Calculated properties

| Compound | Space group | System | Theory | Remark | Result |
|---|---|---|---|---|---|
| Ti4As3 | I-43d, no. 220 | - | r²SCAN | - | nearest neighbours (Ti–As) 2.58 Å |
| Cd2ZnSe3 | Cc, no. 9 | - | derived from AMSET without the carriers' screening of phonons (r2SCAN's bands fitted to HSE06's, with spin-orbit coupling), and from the phonons' Boltzmann equation (r2SCAN+rVV10) | - | peak figure of merit with holes at 600 K for the lattice scaled from 300 K 0.247 |
| SrCO3 | P21/m, no. 11 | - | r²SCAN | - | mean electron effective mass 1.30 electron masses |
| BaO2 | Cmce, no. 64 | - | r²SCAN | - | hole mass (along c) 5.0 m_e; hole mass (along a) 7.8 m_e; hole mass (along b) 8.1 m_e |
| KTaS5 | P21/c | Br on S's site, site 4e at 0.45 0.08 0.05 | HSE | - | transition level above valence band (+1/0) 1.42 eV; transition level below conduction band (+1/0) 1.00 eV; transition level above valence band (0/-1) 1.53 eV; transition level below conduction band (0/-1) 0.89 eV |
| KNaCd3O4 | Cm, no. 8 | - | HSE | - | theoretical band gap 1.73 eV |
| monoclinic ZrO2 | - | defect pair of a La-on-Zr substitution and a F-on-O substitution | HSE | the host may rearrange around F_O–La_Zr(+2); the host may rearrange around La_Zr(+2) | binding energy (positive if they attract) (Fermi level at the host's own trapped hole's level) 0.10 eV |
| Y3SbO7 | Cmcm, no. 63 | - | r²SCAN | - | electron mass (along a) 0.57 m_e; electron mass (along c) 0.61 m_e; electron mass (along b) 0.63 m_e |
| Na2AgCr2O8 | P-1 | - | HSE | - | net magnetic moment 0.00 μB per atom |
| RbK2CmV2O8 | P-3m1, no. 164 | - | r²SCAN | - | volume 17.2 Å³ per atom |
| TaNbIr2Ge2 | Pm, no. 6 | - | r²SCAN | - | gap slope with pressure -3.0 meV/GPa; theoretical gap slope with log volume 0.63 eV; theoretical least direct gap slope with log volume 0.62 eV; hydrostatic bulk modulus 211 GPa |
| Cu7Ag | P4/mmm, no. 123 | - | r²SCAN | - | electron phonon coupling lambda 0.14; three lowest branches share of lambda 19 %; superconducting temperature 0.00 K; superconducting temperature anisotropic 0.00 K; Sommerfeld coefficient with phonon enhancement 6.1 mJ/(K² mol of formula units); states of both spins at Fermi level 0.28 per eV per atom |
| Fe2Co | Fmmm, no. 69 | (001)-oriented surface, 17.8 Å film | r²SCAN | - | work function 4.98 eV |
| ZnSnAs2 | R3m, no. 160 | - | HSE06 with spin–orbit coupling | - | undoped Seebeck coefficient (a, 300 K) -36 μV/K; undoped Seebeck coefficient (a, 600 K) -31 μV/K; undoped Seebeck coefficient (a, 900 K) -46 μV/K; undoped Seebeck coefficient (c, 300 K) -35 μV/K; undoped Seebeck coefficient (c, 600 K) -103 μV/K; undoped Seebeck coefficient (c, 900 K) -154 μV/K |
| BaIn2As2 | P2/m, no. 10 | - | r2SCAN+rVV10 | - | highest phonon frequency 218 cm-1; mean phonon frequency 122 cm-1; Debye temperature of the mean phonon frequency 233 K; widest phonon gap 0 cm-1; zero point energy 22.6 meV/atom; isochoric specific heat at 298 K 0.233 J/(g K) |
| BaMgInAl2 | Imm2, no. 44 | - | r²SCAN | - | resistivity times mean free path along worst axis 41.1 ×10⁻¹⁶ Ω m² |